r2SCAN+SOC predicts that n-type carriers in BaCuN (space group C2/c) (remark: The undoped crystal's own electrons and holes change the coefficient by 10 μV/K or more up to 10¹⁹ per cm³ at 300 K, up to 10²⁰ at 600 K and up to 10²⁰ at 900 K, and the second set's often at heavier doping and lower temperature too. Those values hang on the gap, and on giving electrons and holes the same relaxation time. r2SCAN can close a real gap. HSE06 gives these bands a gap of 0.55 eV) has a Seebeck coefficient at 900 K (doping 1e+18 per cm³) of -76 μV/K, a Seebeck coefficient at 900 K (doping 1e+19 per cm³) of -78 μV/K and a Seebeck coefficient at 900 K (doping 1e+20 per cm³) of -90 μV/K.